Computed values

Crystal, Symmetry, Case, Method, Result
K2Mn2C12O12·2H2O, P2_1/c, "neutral Mn vacancy (V(Mn)), Mn-rich", r2SCAN+rVV10, formation energy before relaxation 5.85 eV; change in net magnetisation 3 Bohr magnetons
Al4BaO7, Pnma, "neutral O vacancy (V(O)), O-rich chemical potential, lattice site 4c, frac. coords. [0.34, 0.25, 0.71]", DFT (r2SCAN), formation energy before relaxation 6.68 eV; change in net magnetisation 0.0 Bohr magnetons
Pu2C3-type yttrium sesquicarbide, -, "neutral C vacancy (V(C)), C-rich", DFT (r2SCAN), formation energy before relaxation 1.45 eV
Ag2Cu5, C2/m, "neutral Cu vacancy (V(Cu)), Wyckoff 4i, x = 0.46, y = 0, z = 0.28, copper-rich growth", DFT (r2SCAN), formation energy before relaxation 0.96 eV; change in net magnetisation 0.0 Bohr magnetons